Simulation summary

1. Zn2Pt3O8 in P63mc, temperature: 300: Boltzmann equation in PBEsol isotropic average of κ_ph at room temperature from the Peierls-Boltzmann equation at the PBEsol level 15.15 W/(m·K), smallest principal value of the PBEsol BTE lattice thermal conductivity tensor at room temperature 5.61 W/(m·K), lattice thermal conductivity anisotropy κ_max/κ_min at room temperature (PBEsol, BTE) 3.55, mean relative phonon linewidth at room temperature (BTE, PBEsol) 1.1 %, ratio of off-diagonal to total phonon thermal conductivity at room temperature in a PBEsol BTE calculation 2 %